Simulation summary

Compound; Space group; Method; Result
tetragonal LuIrSi₃; I4mm; r2SCAN; "mass density 9.02 g cm⁻³; signed distance to the hull of all other phases (positive above) 41 meV atom⁻¹; energy of cohesion 5.82 eV atom⁻¹; Fermi-level density of states 0.23 per eV per atom"
hexagonal YIr₃Si₂; P6/mmm; r2SCAN; "mass density 12.40 g cm⁻³; energy of cohesion 6.81 eV atom⁻¹; Fermi-level density of states 0.30 per eV per atom"
monoclinic AlRuO₄; C2/m; r2SCAN; "mass density 5.47 g cm⁻³; signed distance to the hull of all other phases (positive above) 27 meV atom⁻¹; energy of cohesion 5.51 eV atom⁻¹"
hexagonal Ba₃Mn₄O₉; P6̄m2; r2SCAN+U; mass density 6.00 g cm⁻³
YPt2Al; R-3m; r2SCAN; "mass density 11.01 g cm⁻³; energy of cohesion 5.96 eV atom⁻¹; Fermi-level density of states 0.497 per eV per atom"
PtAl5; I4/mcm; r2SCAN; "mass density 5.44 g cm⁻³; signed distance to the hull of all other phases (positive above) 36 meV atom⁻¹; energy of cohesion 4.39 eV atom⁻¹; Fermi-level density of states 0.17 per eV per atom"
cubic TaIrSi; F4̄3m; r2SCAN; "mass density 12.86 g cm⁻³; signed distance to the hull of all other phases (positive above) 45 meV atom⁻¹; energy of cohesion 7.42 eV atom⁻¹"
Zr6Ti7B16; Immm; r2SCAN; "mass density 5.39 g cm⁻³; signed distance to the hull of all other phases (positive above) 79 meV atom⁻¹; energy of cohesion 6.57 eV atom⁻¹; Fermi-level density of states 0.45 per eV per atom"
monoclinic CsHSeO₄; P2₁/c; r2SCAN+rVV10; "mass density 3.92 g cm⁻³; signed distance to the hull of all other phases (positive above) -12 meV atom⁻¹; energy of cohesion 3.70 eV atom⁻¹"
monoclinic RbCl₅; Cm; r2SCAN+rVV10; "mass density 2.40 g cm⁻³; signed distance to the hull of all other phases (positive above) 35 meV atom⁻¹; energy of cohesion 2.13 eV atom⁻¹"
tetragonal Ba₂ZrS₆; P4₂/nmc; r2SCAN+rVV10; "mass density 4.23 g cm⁻³; signed distance to the hull of all other phases (positive above) 43 meV atom⁻¹; energy of cohesion 4.96 eV atom⁻¹"
rhombohedral KZn₄AsP₂; R3̄m; PBEsol; mass density 4.52 g cm⁻³